CaAu2P [Cm] was studied in r2SCAN meta-GGA, where its ε<sub>2</sub>^inter(0.5 eV) equals 13, its ε<sub>2</sub>^inter(0.75 eV) equals 7.9, its ε<sub>2</sub>^inter(1 eV) equals 4.7, its ε<sub>2</sub>^inter(1.25 eV) equals 3.8, its ε<sub>2</sub>^inter(1.5 eV) equals 3.8 and its ε<sub>2</sub>^inter(2 eV) equals 3.7. BiAg<sub>2</sub>Mg<sub>3</sub> [P4/mmm, #123] was studied in r2SCAN meta-GGA, where its ε<sub>2</sub>^inter(0.5 eV) equals 109, its ε<sub>2</sub>^inter(0.75 eV) equals 89, its ε<sub>2</sub>^inter(1 eV) equals 52, its ε<sub>2</sub>^inter(1.25 eV) equals 42, its ε<sub>2</sub>^inter(1.5 eV) equals 31 and its ε<sub>2</sub>^inter(2 eV) equals 16.